Simulation summary

At the DFT-r2SCAN level, Ni3IrZn (space group No. 14) shows a density of states at the Fermi level of 0.77 per eV per atom. According to r2SCAN+rVV10, Pbcn CaB2O4(001) on F-43m InP(110) has a work of separation (WoS) of 0.43 J m-2, a shortest distance across the interface of 2.22 Å and an interfacial dipole energy of -0.79 eV. According to r2SCAN+rVV10, Zr3NbSe8 (space group R-3m) has a Zr 4d PDOS at EF (states/eV/Zr atom) of 0.27, a Nb 4d PDOS at EF (states/eV/Nb atom) of 1.27 and a Se 4p PDOS at EF (states/eV/Se atom) of 0.093. At the DFT-r2SCAN level, NaLiCuPS4 (space group I-4) (-1.6% biaxial strain in the (001) plane) shows a relative change in the (001) interplanar spacing of 2.913 %.